Task: estimate the r²SCAN+rVV10 result for IrO2H5Cl6 (C2/c).
Answer: total magnetic moment per atom 0.00 μ_B/atom

Task: estimate the r²SCAN result for AlSiAs3 (Pnma).
Answer: K/G 1.38, P-wave velocity VP 5.65 km s⁻¹, shear sound velocity 3.43 km s⁻¹, Debye velocity 3.79 km s⁻¹, Debye temperature θD 413 K and κ_min 0.93 W/m·K